Calculated properties

According to DFT (r2SCAN), the (Vac_N–B_Si) defect complex in beta-Si3N4 (remark: B_Si–v_N(-2) has rearranged away from the named sites) has a metastable (-/2-) double acceptor level above the valence band of 3.93 eV.